DFT results

strontium lanthanum nickel silicide SrLaNi4Si2 in P-6m2, #187 | r2SCAN | resistivity times mean free path along worst axis 55.1 ×10⁻¹⁶ Ω m²
BaNi2Bi2 in C2/m | r2SCAN | resistivity times mean free path along worst axis 27.2 ×10⁻¹⁶ Ω m²
ZrNbCo2 in P21/m | r2SCAN | resistivity times mean free path along worst axis 19.0 ×10⁻¹⁶ Ω m²
TiTa8Nb2 intermetallic in C2/m, #12 | r2SCAN | resistivity times mean free path along worst axis 10.4 ×10⁻¹⁶ Ω m²
Ag3Zn5 intermetallic in Cmmm, #65 | r2SCAN | resistivity times mean free path along worst axis 9.67 ×10⁻¹⁶ Ω m²
Y3Rh2Cu intermetallic in P-3m1, #164 | r2SCAN | resistivity times mean free path along worst axis 16.2 ×10⁻¹⁶ Ω m²
Hf2Zn2Ga in Cmmm | r2SCAN | resistivity times mean free path along worst axis 22.6 ×10⁻¹⁶ Ω m²
copper tantalum oxide Cu6TaO8 in F222, #22 | r2SCAN+U | resistivity times mean free path along worst axis 750 ×10⁻¹⁶ Ω m² | spin polarisation of current -60 %
strontium platinum indium germanide SrPt2InGe in P21/m, #11 | r2SCAN | resistivity times mean free path along worst axis 21.1 ×10⁻¹⁶ Ω m²
Y3Ru2Pd intermetallic in P4/mmm, #123 | r2SCAN | resistivity times mean free path along worst axis 17.8 ×10⁻¹⁶ Ω m²
hafnium iron phosphide HfFe6P4 in P-6m2, #187 | r2SCAN | resistivity times mean free path along worst axis 105 ×10⁻¹⁶ Ω m²
CaPdAu5 in I-4m2 | r2SCAN | resistivity times mean free path along worst axis 25.4 ×10⁻¹⁶ Ω m²